Computed values

C$_{3}$H$_{4}$N$_{4}$Na$_{2}$O$_{7}$ (C2/c, monoclinic) by r2SCAN+rVV10 → electron density of states mass 13 m_e, effective density of conduction states at 300 K 1.2e+21 per cm³, distance to the next conduction band 0.00 eV, hole density of states mass 23 m_e, effective density of valence states at 300 K 2.7e+21 per cm³, distance to the next valence band 0.00 eV
CsCu3TiSe4 (P21/m) by r2SCAN+rVV10 → electron density of states mass 6.5 m_e, effective density of conduction states at 300 K 4.1e+20 per cm³, distance to the next conduction band 0.00 eV, hole mass 0.90 m_e, hole density of states mass 1.9 m_e, effective density of valence states at 300 K 6.4e+19 per cm³
CH$_{2}$N$_{4}$O (P4$_{1}$2$_{1}$2, tetragonal) by r2SCAN+rVV10 → electron density of states mass 15 m_e, effective density of conduction states at 300 K 1.4e+21 per cm³, distance to the next conduction band 0.00 eV, hole mass 14 m_e, hole density of states mass 18 m_e, effective density of valence states at 300 K 1.8e+21 per cm³
BaCa$_{2}$WN$_{4}$ (Pbca, orthorhombic) by r2SCAN meta-GGA → electron density of states mass 3.2 m_e, effective density of conduction states at 300 K 1.4e+20 per cm³, distance to the next conduction band 0.00 eV, hole mass 6.9 m_e, hole density of states mass 10 m_e, effective density of valence states at 300 K 8.4e+20 per cm³
Hf$_{2}$ON$_{2}$ (P1, triclinic) by r2SCAN meta-GGA → electron density of states mass 0.62 m_e, effective density of conduction states at 300 K 1.2e+19 per cm³, distance to the next conduction band 1.37 eV, hole mass 1.6 m_e, hole density of states mass 2.4 m_e, effective density of valence states at 300 K 9e+19 per cm³
MgScInI$_{6}$ (P312, trigonal) by r2SCAN+rVV10 → electron density of states mass 4.7 m_e, effective density of conduction states at 300 K 2.6e+20 per cm³, distance to the next conduction band 0.05 eV, hole mass 0.64 m_e, hole density of states mass 0.63 m_e, effective density of valence states at 300 K 1.3e+19 per cm³
Pr$_{2}$Be$_{2}$SiO$_{7}$ (P-42$_{1}$m, tetragonal) by r2SCAN meta-GGA → electron density of states mass 0.83 m_e, effective density of conduction states at 300 K 1.9e+19 per cm³, distance to the next conduction band 0.19 eV, hole mass 6.9 m_e, hole density of states mass 5.1 m_e, effective density of valence states at 300 K 2.9e+20 per cm³
Al$_{4}$SnS$_{7}$ (Pc, monoclinic) by r2SCAN meta-GGA → electron density of states mass 1.5 m_e, effective density of conduction states at 300 K 4.8e+19 per cm³, distance to the next conduction band 0.14 eV, hole mass 2.5 m_e, hole density of states mass 3.1 m_e, effective density of valence states at 300 K 1.4e+20 per cm³
Sr$_{2}$MnCl$_{6}$ (P2$_{1}$/c, monoclinic) by r2SCAN+U+rVV10 → electron density of states mass 3.8 m_e, effective density of conduction states at 300 K 1.9e+20 per cm³, distance to the next conduction band of its spin 0.16 eV, hole mass 29 m_e, hole density of states mass 15 m_e, effective density of valence states at 300 K 1.4e+21 per cm³
LiAc$_{2}$FeO$_{6}$ (Fm-3m, cubic) by r2SCAN+U → electron density of states mass 1.5 m_e, effective density of conduction states at 300 K 4.7e+19 per cm³, distance to the next conduction band of its spin 0.43 eV, hole mass 2.3 m_e, hole density of states mass 8.3 m_e, effective density of valence states at 300 K 6e+20 per cm³
KLuGeS$_{4}$ (P2$_{1}$, monoclinic) by r2SCAN+rVV10 → electron density of states mass 2.4 m_e, effective density of conduction states at 300 K 9.2e+19 per cm³, distance to the next conduction band 0.23 eV, hole mass 1.0 m_e, hole density of states mass 2.3 m_e, effective density of valence states at 300 K 8.6e+19 per cm³
BaS$_{3}$O$_{9}$ (P2$_{1}$, monoclinic) by r2SCAN meta-GGA → electron density of states mass 11 m_e, effective density of conduction states at 300 K 9.3e+20 per cm³, distance to the next conduction band 0.00 eV, hole mass 44 m_e, hole density of states mass 21 m_e, effective density of valence states at 300 K 2.4e+21 per cm³
NaSn(BF$_{4}$)F$_{2}$ (P1, triclinic) by r2SCAN meta-GGA → electron density of states mass 1.2 m_e, effective density of conduction states at 300 K 3.3e+19 per cm³, distance to the next conduction band 1.92 eV, hole mass 3.3 m_e, hole density of states mass 5.0 m_e, effective density of valence states at 300 K 2.8e+20 per cm³
Hf$_{3}$Pd$_{4}$Bi$_{2}$Sb$_{2}$ (I-42m, tetragonal) by r2SCAN meta-GGA → electron density of states mass 0.30 m_e, effective density of conduction states at 300 K 4.2e+18 per cm³, distance to the next conduction band 0.31 eV, hole mass 0.51 m_e, hole density of states mass 1.6 m_e, effective density of valence states at 300 K 4.9e+19 per cm³
FeTi$_{4}$(PO$_{4}$)$_{6}$ (C2, monoclinic) by r2SCAN+U → electron density of states mass 17 m_e, effective density of conduction states at 300 K 1.8e+21 per cm³, distance to the next conduction band of its spin 0.10 eV, distance to the conduction bottom of the other spin 0.01 eV, hole density of states mass 13 m_e, effective density of valence states at 300 K 1.2e+21 per cm³
TlPb$_{2}$PuBr$_{8}$ (P2/m, monoclinic) by r2SCAN+rVV10 → electron density of states mass 7.9 m_e, effective density of conduction states at 300 K 5.5e+20 per cm³, distance to the next conduction band of its spin 0.00 eV, distance to the conduction bottom of the other spin 1.32 eV, hole density of states mass 13 m_e, effective density of valence states at 300 K 1.2e+21 per cm³
Sr2CoRuO6 (C2/m) by r2SCAN+U → electron density of states mass 6.1 m_e, effective density of conduction states at 300 K 3.8e+20 per cm³, distance to the next conduction band of its spin 0.01 eV, hole mass 2.2 m_e, hole density of states mass 3.0 m_e, effective density of valence states at 300 K 1.3e+20 per cm³
ZrOTe (P4/nmm, tetragonal) by r2SCAN+rVV10 → electron density of states mass 3.0 m_e, effective density of conduction states at 300 K 1.3e+20 per cm³, distance to the next conduction band 0.28 eV, hole mass 0.45 m_e, hole density of states mass 2.7 m_e, effective density of valence states at 300 K 1.1e+20 per cm³
AcTeF (P-6m2) by r2SCAN+rVV10 → electron density of states mass 0.31 m_e, effective density of conduction states at 300 K 4.3e+18 per cm³, distance to the next conduction band 2.82 eV, hole mass 1.0 m_e, hole density of states mass 1.6 m_e, effective density of valence states at 300 K 5.2e+19 per cm³
Dy$_{4}$Si$_{2}$O$_{7}$S$_{3}$ (I4$_{1}$/amd, tetragonal) by r2SCAN meta-GGA → electron density of states mass 1.6 m_e, effective density of conduction states at 300 K 5.2e+19 per cm³, distance to the next conduction band 0.20 eV, hole mass 3.7 m_e, hole density of states mass 2.6 m_e, effective density of valence states at 300 K 1e+20 per cm³
Sr4MgRe2O12 (R-3m) by r2SCAN meta-GGA → electron density of states mass 5.9 m_e, effective density of conduction states at 300 K 3.6e+20 per cm³, distance to the next conduction band 0.09 eV, hole mass 3.3 m_e, hole density of states mass 5.2 m_e, effective density of valence states at 300 K 2.9e+20 per cm³
Rb4ICl3 (I4/mmm) by r2SCAN+rVV10 → electron density of states mass 0.41 m_e, effective density of conduction states at 300 K 6.5e+18 per cm³, distance to the next conduction band 0.84 eV, hole mass 1.9 m_e, hole density of states mass 7.2 m_e, effective density of valence states at 300 K 4.8e+20 per cm³
LiBaBS3 (P21/c) by r2SCAN meta-GGA → electron density of states mass 0.81 m_e, effective density of conduction states at 300 K 1.8e+19 per cm³, distance to the next conduction band 0.29 eV, hole mass 1.2 m_e, hole density of states mass 1.7 m_e, effective density of valence states at 300 K 5.4e+19 per cm³
C$_{30}$H$_{26}$CuN$_{4}$O$_{4}$ (P-1, triclinic) by r2SCAN+rVV10 → electron density of states mass 12 m_e, effective density of conduction states at 300 K 1e+21 per cm³, distance to the next conduction band of its spin 1.45 eV, distance to the conduction bottom of the other spin 1.45 eV, hole mass 38 m_e, hole density of states mass 8.1 m_e
Pa$_{6}$NCl$_{15}$ (Im-3m, cubic) by r2SCAN+rVV10 → electron density of states mass 4.4 m_e, effective density of conduction states at 300 K 2.3e+20 per cm³, distance to the next conduction band of its spin 0.00 eV, distance to the conduction bottom of the other spin 0.32 eV, hole mass 7.5 m_e, hole density of states mass 3.3 m_e
ZrH$_{2}$S (R3m, rhombohedral) by r2SCAN meta-GGA → electron density of states mass 2.9 m_e, effective density of conduction states at 300 K 1.2e+20 per cm³, distance to the next conduction band 0.00 eV, hole mass 0.23 m_e, hole density of states mass 0.45 m_e, effective density of valence states at 300 K 7.5e+18 per cm³
K$_{2}$CaCdSb$_{2}$ (P-4m2, tetragonal) by r2SCAN+rVV10 → electron density of states mass 0.15 m_e, effective density of conduction states at 300 K 1.5e+18 per cm³, distance to the next conduction band 0.79 eV, hole mass 0.85 m_e, hole density of states mass 5.0 m_e, effective density of valence states at 300 K 2.8e+20 per cm³
selenate jarosite RbFe$_{3}$(SeO$_{4}$)$_{2}$(OH)$_{6}$ by r2SCAN+U → electron density of states mass 11 m_e, effective density of conduction states at 300 K 9e+20 per cm³, distance to the next conduction band of its spin 0.00 eV, distance to the conduction bottom of the other spin 0.14 eV, hole mass 1.5 m_e, hole density of states mass 1.7 m_e
MgFeV(P$_{2}$O$_{7}$)$_{2}$ (P1, triclinic) by r2SCAN+U → electron density of states mass 24 m_e, effective density of conduction states at 300 K 3e+21 per cm³, distance to the next conduction band of its spin 0.02 eV, distance to the conduction bottom of the other spin 1.90 eV, hole mass 27 m_e, hole density of states mass 11 m_e
Li$_{2}$MgGeO$_{4}$ (Pmn2$_{1}$, orthorhombic) by r2SCAN meta-GGA → electron density of states mass 0.45 m_e, effective density of conduction states at 300 K 7.6e+18 per cm³, distance to the next conduction band 2.67 eV, hole mass 4.7 m_e, hole density of states mass 5.7 m_e, effective density of valence states at 300 K 3.4e+20 per cm³
C2H8Cl2CuN4 (C2/c) by r2SCAN+rVV10 → electron density of states mass 15 m_e, effective density of conduction states at 300 K 1.5e+21 per cm³, distance to the next conduction band of its spin 0.00 eV, hole density of states mass 18 m_e, effective density of valence states at 300 K 2e+21 per cm³, distance to the next valence band of its spin 0.00 eV
half-Heusler HfCoSb (F-43m) by r2SCAN meta-GGA → electron density of states mass 3.7 m_e, effective density of conduction states at 300 K 1.8e+20 per cm³, distance to the next conduction band 1.10 eV, hole mass 1.2 m_e, hole density of states mass 6.5 m_e, effective density of valence states at 300 K 4.2e+20 per cm³